{"formula": "Pt3Sb2S2", "sg": "I213", "xc": "r²SCAN", "computed band gap with spin-orbit coupling [eV]": 0.00}
{"formula": "Bi2HgMgBa", "sg": "P3m1", "xc": "HSE", "computed band gap with spin-orbit coupling [eV]": 0.00}
{"formula": "La5Zn2Bi", "sg": "I4/mcm", "xc": "r²SCAN", "computed band gap with spin-orbit coupling [eV]": 0.00}
{"formula": "CaNi2Sn", "sg": "P63/mmc", "xc": "r²SCAN", "computed band gap with spin-orbit coupling [eV]": 0.00}
{"formula": "SnPd2BaSe4", "sg": "I-42m", "xc": "HSE", "computed band gap with spin-orbit coupling [eV]": 0.00}
{"formula": "Zn3Pt2Sr", "sg": "P6/mmm", "xc": "r²SCAN", "computed band gap with spin-orbit coupling [eV]": 0.00}
{"formula": "CoTl3Cl6", "sg": "Cmc21", "xc": "r2SCAN+U+rVV10", "computed band gap with spin-orbit coupling [eV]": 0.00}
{"formula": "Pt2TaSe3", "sg": "P21/m", "xc": "HSE", "computed band gap with spin-orbit coupling [eV]": 0.00}
{"formula": "Pa2KS5", "sg": "Immm", "xc": "r2SCAN+rVV10", "computed band gap with spin-orbit coupling [eV]": 0.00}
{"formula": "NpFrSe3", "sg": "Pm-3m", "xc": "r2SCAN+rVV10", "computed band gap with spin-orbit coupling [eV]": 0.00}
{"formula": "SrMgRhSn2", "sg": "P4/nmm", "xc": "r²SCAN", "computed band gap with spin-orbit coupling [eV]": 0.00}
{"formula": "AlSb0.745As0.255", "sg": "F-43m", "case": "random alloy", "xc": "HSE", "computed band gap with spin-orbit coupling [eV]": 1.56, "least direct gap at the points calculated [eV]": 3.00, "computed gap bowing [eV]": 0.67}
{"formula": "Sr8GeSi7P16", "sg": "I-4", "xc": "HSE", "computed band gap with spin-orbit coupling [eV]": 1.86}
{"formula": "Pt7TaSr2P3", "sg": "I-4m2", "xc": "r²SCAN", "computed band gap with spin-orbit coupling [eV]": 0.00}
{"formula": "Au3Cu8Sc", "sg": "P3m1", "xc": "r²SCAN", "computed band gap with spin-orbit coupling [eV]": 0.00}
{"formula": "Li4Mn3SnO8", "sg": "C2/m", "xc": "r2SCAN+U", "computed band gap with spin-orbit coupling [eV]": 0.81}
{"formula": "Sn2AgCuSc2", "sg": "P3m1", "xc": "HSE", "computed band gap with spin-orbit coupling [eV]": 0.00}
{"formula": "Cu2Pd6Hf", "sg": "C2/m", "xc": "r²SCAN", "computed band gap with spin-orbit coupling [eV]": 0.00}
{"formula": "Al7BN8", "sg": "Cm", "xc": "HSE", "computed band gap with spin-orbit coupling [eV]": 5.08}
{"formula": "Al9PtSr", "sg": "P63/mmc", "xc": "r²SCAN", "computed band gap with spin-orbit coupling [eV]": 0.00}
{"formula": "Ga2AgPtSr", "sg": "P4/nmm", "xc": "r²SCAN", "computed band gap with spin-orbit coupling [eV]": 0.00}
{"formula": "SnInAgMg", "sg": "Cm", "xc": "r²SCAN", "computed band gap with spin-orbit coupling [eV]": 0.00}
{"formula": "K4La3YS8", "sg": "R-3m", "xc": "HSE", "computed band gap with spin-orbit coupling [eV]": 3.32}
{"formula": "Rb4La3YS8", "sg": "R-3m", "xc": "HSE", "computed band gap with spin-orbit coupling [eV]": 3.32}